Simulation summary

nickel vanadium niobium oxide NiVNb2O8 in Cm
functional: PBE+U
volume of the unit cell (Z = 2): 277.2 Å³

Hf3TaC2As2 in P3m1
functional: DFT (r2SCAN)
volume of the unit cell: 122.6 Å³
number of atoms in the cell: 8
volume per atom: 15.33 Å³

calcium gadolinium zirconium nitride CaGdZr3N5 in R3m
functional: DFT (r2SCAN)
cell volume (hexagonal axes): 392.1 Å³
number of formula units Z: 3

AgI2O6 in P21
functional: DFT (r2SCAN)
unit cell volume: 284.9 Å³
number of atoms in the cell: 18

ordered CuIn0.5Ga0.5Se2 in I-42m
functional: SevenNet-l3i5 (machine-learned potential)
unit cell volume: 383.1 Å³
number of atoms in the cell: 16
volume per atom: 23.94 Å³

lanthanum cobalt aluminum oxide LaCo2AlO5 in P1
functional: r2SCAN+U
volume of the unit cell (54 atoms): 569.2 Å³
volume per atom: 10.54 Å³

Fe3GaZn2 in P6/mmm
functional: MACE-MPA-0 (machine-learned potential)
remark: not the ground state
cell volume V: 91.65 Å³
number of atoms in the cell: 6

CuCe2CsSeS3 in Cmcm
functional: r2SCAN+rVV10
unit cell volume: 864.3 Å³
number of atoms in the cell: 32

cesium rubidium tin bromide Cs2RbSn3Br9 in P-3m1
functional: DFT (PBE)
conventional cell volume (Z = 1): 611.0 Å³

tantalum niobium nitride TaNbN2 in P-6m2
functional: PET-OMat-S (machine-learned potential)
cell volume V: 132.3 Å³
number of formula units Z: 3

high-pressure orthorhombic FeP4
functional: DFT (r2SCAN)
cell volume: 281.6 Å³
number of atoms in the cell: 20

potassium lithium mercury fluoride K2LiHgF6 in Fm-3m
functional: DFT (PBEsol)
unit cell volume (40 atoms): 578.1 Å³

AlIn2As2Sb in I-4m2
functional: DFT (LDA)
cell volume: 330.8 Å³
number of atoms in the cell: 12
volume per atom: 27.57 Å³

kesterite SnZnCu2S4
functional: DFT (r2SCAN)
unit-cell volume: 317.3 Å³
number of atoms in the cell: 16

tin mercury selenide SnHgSe2 in R3m
functional: HSE06+D3
unit cell volume (hexagonal axes, 12 atoms): 371.0 Å³
volume per atom: 30.92 Å³

W3Al2Li2TeO16 in P2
functional: DFT (r2SCAN)
volume of the unit cell (24 atoms): 245.5 Å³